Calculated properties

Q: What does r2SCAN give for ReZn6 (#225)?
A: The magnetization M is 0.00 Bohr magnetons per atom.

Task: estimate the HSE06 result for Ba2Be2SnO6 (R-3m).
Answer: magnetization M 0.00 Bohr magnetons per atom

Q: What does r²SCAN+rVV10 give for Tl2NiSiS4 (I4/mcm)?
A: The magnetization M is 0.00 Bohr magnetons per atom.

Task: estimate the r²SCAN+rVV10 result for In4Te5 (#164).
Answer: magnetization M 0.00 Bohr magnetons per atom

Q: What does r2SCAN give for AgAr2F6V (#225)?
A: The magnetization M is 0.00 Bohr magnetons per atom.

Q: What does PBEsol give for CaCuZn (#62)?
A: The magnetization M is 0.00 Bohr magnetons per atom.

Q: What does r2SCAN give for C2IrLa (#76)?
A: The magnetization M is 0.00 Bohr magnetons per atom.

Q: What does r2SCAN give for Ag2ORb6S (#225)?
A: The magnetization M is 0.00 Bohr magnetons per atom.

Task: estimate the r²SCAN+rVV10 result for F7InPb (#14).
Answer: magnetization M 0.00 Bohr magnetons per atom

Task: estimate the r2SCAN result for Al2Cd4Li7P7 (#1).
Answer: magnetization M 0.00 Bohr magnetons per atom

Task: estimate the PBEsol result for Ca7Ru3 (P63mc).
Answer: magnetization M 0.00 Bohr magnetons per atom

Q: What does r2SCAN give for Mg2Ga2O5 (Cm)?
A: The magnetization M is 0.00 Bohr magnetons per atom.